{"formula": "Ag2ZnSiTeS3", "sg": "No. 8", "xc": "r2SCAN+rVV10", "net magnetic moment [μB/formula unit]": 0.00}
{"formula": "Li2TiN2", "sg": "Pmma", "xc": "r2SCAN", "net magnetic moment [μB/formula unit]": 0.00}
{"formula": "ZnCdCu2F8", "sg": "No. 97", "xc": "r2SCAN", "remark": "another spin order may be lower", "net magnetic moment [μB/formula unit]": 2.00}
{"formula": "MoNiSi", "sg": "No. 63", "xc": "r2SCAN", "net magnetic moment [μB/formula unit]": 0.00}
{"formula": "Ba3Al2P4", "sg": "No. 62", "xc": "r2SCAN", "net magnetic moment [μB/formula unit]": 0.00}
{"formula": "Nd2Al3Ge", "sg": "No. 25", "xc": "r2SCAN+rVV10", "remark": "4f moments left out", "net magnetic moment [μB/formula unit]": 0.00}
{"formula": "IrPtSn4", "sg": "No. 123", "xc": "r2SCAN", "net magnetic moment [μB/formula unit]": 0.00}
{"formula": "L12 Ni3Pd", "xc": "AM05+SOC", "net magnetic moment [μB/formula unit]": 2.40}
{"formula": "YInWO6", "sg": "No. 13", "xc": "r2SCAN", "net magnetic moment [μB/formula unit]": 0.00}
{"formula": "Sc3Co8In", "sg": "No. 156", "xc": "r2SCAN", "net magnetic moment [μB/formula unit]": 11.11}
{"formula": "K4CuP2S8", "sg": "No. 2", "xc": "EV93", "remark": "other calculations of this phase find no net moment", "net magnetic moment [μB/formula unit]": 1.00}
{"formula": "FeNiMn4O8", "sg": "No. 1", "xc": "PBE+U", "remark": "another spin order may be lower", "net magnetic moment [μB/formula unit]": 10.00}
{"formula": "K3MnO4", "sg": "I-42m", "xc": "PBEsol", "remark": "other calculations of this phase find no net moment", "net magnetic moment [μB/formula unit]": 2.0}
{"formula": "MnCdSeTe", "sg": "No. 156", "xc": "WC", "remark": "another spin order may be lower", "net magnetic moment [μB/formula unit]": 4.90}
{"formula": "PdHf2O6", "sg": "P-31c", "xc": "r2SCAN", "net magnetic moment [μB/formula unit]": 0.00}
{"formula": "lead difluoride", "sg": "No. 189", "xc": "r2SCANh", "net magnetic moment [μB/formula unit]": 0.00}